BaPbTi2O6 (Pmm2) by HSE06 hybrid DFT → unit cell volume 133.7 Å³, number of formula units Z 1
WS2 (Pnma) by DFT (PBEsol) → unit cell volume 211.4 Å³, number of formula units Z 4
Rh4Ru (C2/m) by SevenNet-0 (machine-learned potential) → unit cell volume (10 atoms) 142.4 Å³
SnLiNaF6 (P312) by OFR2 → unit cell volume 108.0 Å³, number of formula units Z 1